First-principles data

Ca2LaNbO6 [#146], -1% equibiaxial strain in (0001) by DFT (PBEsol) (remark: without LO-TO splitting) => maximum zone-center phonon frequency (no LO-TO splitting) 720 cm-1
NpSbSe [P4/nmm] by PET-OMat-S (machine-learned potential) => GH 42.51 GPa, Young's modulus (Voigt–Reuss–Hill average) 102.5 GPa, elastic stiffness constant C11 115.5 GPa, elastic stiffness constant C12 67.81 GPa, elastic stiffness constant C13 16.38 GPa, elastic stiffness constant C33 103.4 GPa
MgPd2Ga [#123] by r2SCAN meta-GGA => DOS near EF (about ±0.2 eV) 0.373 states/eV per atom, isotropically averaged Drude plasma energy 7.619 eV, intraband plasma frequency ωp (E ∥ ab) 7.698 eV, intraband plasma frequency ωp (E ∥ c) 7.458 eV, direction-averaged resistivity scaling figure of merit (ρ0λ) 8.343 10⁻¹⁶ Ω m², resistivity–mean free path product in the basal plane 7.952 10⁻¹⁶ Ω m²
HfRuTiSi2 [#119], at the lattice parameters of HfRuNiSi2 by HSE06 hybrid DFT => DOS near EF (about ±0.2 eV) 0.420 states/eV per atom